tetragonal NiCu3 (P4/mmm, tetragonal) by DFT (PBEsol) -> cell volume V (4 atoms) 44.42 Å³
monoclinic SrCu3As2 (C2/m, monoclinic) by DFT (r2SCAN) -> volume of the unit cell (Z = 4) 428.4 Å³
monoclinic CrRu3Si4 (P2_1, monoclinic) by DFT (r2SCAN) -> conventional cell volume 206.1 Å³, number of atoms in the cell 16
hexagonal TaMoSe4 (P-6m2, hexagonal) by DFT (r2SCAN) -> unit cell volume (6 atoms) 135.8 Å³
trigonal Cs3RbK2As2 (P3m1, trigonal) by PET-OMAD-S (machine-learned potential) -> unit cell volume 332.8 Å³, number of formula units Z 1
cubic CsNbN2 (Fd-3m, cubic) by DFT (r2SCAN) -> unit cell volume 703.4 Å³, number of formula units Z 8, volume per atom 21.98 Å³
hexagonal NbReS2Se2 (P-6m2, hexagonal) by r2SCAN+D3(BJ) -> volume of the conventional unit cell (Z = 1) 119.3 Å³, volume per atom 19.89 Å³
cubic Os2MnAl (Fm-3m, cubic) by DFT (r2SCAN) -> unit cell volume 212.2 Å³, number of formula units Z 4, volume per atom 13.26 Å³